{"formula": "orthorhombic Ta₂Ni₅", "sg": "Ibam, No. 72", "xc": "r2SCAN", "electrons per atom (filled shells, Ta 5d)": 4.1, "band centre from the Fermi level (filled shells, Ta 5d) [eV]": -3.06, "electrons per atom (filled shells, Ni 3d)": 8.8, "band centre from the Fermi level (filled shells, Ni 3d) [eV]": -2.36}
{"formula": "tetragonal LaZn₂Al₂", "sg": "P4/nmm, No. 129", "xc": "r2SCAN", "electrons per atom (filled shells, La 5d)": 2.6, "band centre from the Fermi level (filled shells, La 5d) [eV]": -2.05, "electrons per atom (filled shells, La 4f)": 0.1, "band centre from the Fermi level (filled shells, La 4f) [eV]": -1.56, "electrons per atom (filled shells, Zn 3d)": 9.9, "band centre from the Fermi level (filled shells, Zn 3d) [eV]": -7.53}
{"formula": "Fe6CoGe", "sg": "P4/mmm", "xc": "r2SCAN", "electrons per atom (filled shells, Fe 3d)": 6.8, "band centre from the Fermi level (filled shells, Fe 3d) [eV]": -2.77, "electrons per atom (filled shells, Co 3d)": 7.7, "band centre from the Fermi level (filled shells, Co 3d) [eV]": -2.95, "electrons per atom (filled shells, Ge 4s)": 1.5, "band centre from the Fermi level (filled shells, Ge 4s) [eV]": -10.02}
{"formula": "W2Mn3Si", "sg": "P63/mmc", "xc": "r2SCAN", "electrons per atom (filled shells, W 5d)": 5.0, "band centre from the Fermi level (filled shells, W 5d) [eV]": -2.84, "electrons per atom (filled shells, Mn 3d)": 5.9, "band centre from the Fermi level (filled shells, Mn 3d) [eV]": -2.28, "electrons per atom (filled shells, Si 3p)": 3.1, "band centre from the Fermi level (filled shells, Si 3p) [eV]": -4.58}
{"formula": "BaMgAsF", "sg": "P4/nmm", "xc": "r2SCAN", "electrons per atom (filled shells, Ba 5p)": 6.0, "band centre from the valence band top (filled shells, Ba 5p) [eV]": -12.72, "electrons per atom (filled shells, As 4s)": 1.8, "band centre from the valence band top (filled shells, As 4s) [eV]": -9.52, "electrons per atom (filled shells, As 4p)": 4.9, "band centre from the valence band top (filled shells, As 4p) [eV]": -1.35}
{"formula": "RbGdBeF6", "sg": "P21/m", "xc": "r2SCAN", "electrons per atom (filled shells, F 2p)": 5.6, "band centre from the valence band top (filled shells, F 2p) [eV]": -1.53}
{"formula": "tetragonal AgInI₄", "sg": "I4̄, No. 82", "xc": "r2SCAN+rVV10", "electrons per atom (filled shells, Ag 4d)": 9.9, "band centre from the valence band top (filled shells, Ag 4d) [eV]": -2.62, "electrons per atom (filled shells, In 5s)": 1.1, "band centre from the valence band top (filled shells, In 5s) [eV]": -6.00, "electrons per atom (filled shells, In 5p)": 1.6, "electrons per atom (filled shells, I 5p)": 5.3}
{"formula": "hexagonal CeNi₂Zn", "sg": "P6₃/mmc, No. 194", "xc": "r2SCAN", "electrons per atom (filled shells, Zn 3d)": 9.9, "band centre from the Fermi level (filled shells, Zn 3d) [eV]": -7.47}